Q: What does derived from perturbation theory for the dielectric response (r2SCAN) give for AgInSeS (I212121)?
A: The largest principal refractive index is 2.73 and the mean Born charge of In is 2.88 e.